Q: What does LDA give for WMoIrCo [#47]?
A: The cell volume V is 53.88 Å³, the number of atoms in the cell is 4 and the volume per atom is 13.47 Å³.

Task: estimate the r2SCAN result for Li2BF5 [#141].
Answer: volume of the conventional unit cell (32 atoms) 316.6 Å³

Q: What does HSE06 give for SrMgAgZn [#160]?
A: The unit cell volume (hexagonal axes, 12 atoms) is 321.3 Å³ and the volume per atom is 26.77 Å³.

Q: What does PBEsol give for CaZn2AsBi [#156]?
A: The unit cell volume is 117.1 Å³, the number of formula units Z is 1 and the volume per atom is 23.42 Å³.